{"formula": "In3Ag2Co2Sb3", "sg": "No. 156", "case": "keeping the In3Cu2Co2Sb3 lattice", "xc": "PBEsol", "DOS within ~0.2 eV of E_F [states/eV per atom]": 0.458, "VRH shear modulus G [GPa]": 35.20, "VRH Young's modulus [GPa]": 96.91, "C11 [GPa]": 165.8, "C12 [GPa]": 123.5, "C13 [GPa]": 102.5}
{"formula": "Ir2PtPd", "sg": "No. 123", "xc": "rVV10", "DOS within ~0.2 eV of E_F [states/eV per atom]": 1.371, "average v_F [10⁵ m/s]": 3.487, "VRH shear modulus G [GPa]": 114.1, "VRH Young's modulus [GPa]": 297.8, "C11 [GPa]": 395.9, "C12 [GPa]": 166.2}
{"formula": "LuCuBi2", "sg": "No. 129", "case": "keeping the LuCuSb2 lattice", "xc": "HSE06", "DOS within ~0.2 eV of E_F [states/eV per atom]": 0.244}
{"formula": "NiCu4", "sg": "No. 87", "case": "(001) biaxial strain, ε = -1.2%", "xc": "HSE03", "DOS within ~0.2 eV of E_F [states/eV per atom]": 0.309, "strain energy per atom [meV/atom]": 1.668, "average in-plane stress (σ_xx + σ_yy)/2 (tensile > 0) [GPa]": -2.014}
{"formula": "LaCaNiCu", "sg": "No. 38", "xc": "HSE06", "DOS within ~0.2 eV of E_F [states/eV per atom]": 0.599}
{"formula": "Sr2AgZn", "sg": "No. 38", "xc": "MN15-L", "DOS within ~0.2 eV of E_F [states/eV per atom]": 0.730, "average v_F [10⁵ m/s]": 3.918}
{"formula": "V4ZnAlC2", "sg": "No. 187", "case": "keeping the V4AuAlC2 lattice", "xc": "r2SCAN", "DOS within ~0.2 eV of E_F [states/eV per atom]": 0.596}
{"formula": "CuRh3", "sg": "No. 139", "xc": "HISS", "DOS within ~0.2 eV of E_F [states/eV per atom]": 0.565, "average v_F [10⁵ m/s]": 5.860, "VRH shear modulus G [GPa]": 118.6, "VRH Young's modulus [GPa]": 307.9, "C11 [GPa]": 362.0, "C12 [GPa]": 214.1}
{"formula": "Ir3Pt", "sg": "No. 123", "xc": "LDA", "DOS within ~0.2 eV of E_F [states/eV per atom]": 0.990, "average v_F [10⁵ m/s]": 5.185}
{"formula": "V3S5Se", "sg": "No. 156", "xc": "PBEsol", "DOS within ~0.2 eV of E_F [states/eV per atom]": 0.584, "spin polarisation in the vicinity of the Fermi level [%]": -32.37, "largest single-site spin moment (m_max) [Bohr magnetons]": 0.818}
{"formula": "HfZr2RuN4", "sg": "P-6m2", "case": "on the lattice of HfZr2TiN4", "xc": "LDA", "DOS within ~0.2 eV of E_F [states/eV per atom]": 0.529}
{"formula": "BaAg2Si2", "sg": "No. 139", "xc": "optB86b-vdW", "DOS within ~0.2 eV of E_F [states/eV per atom]": 0.371}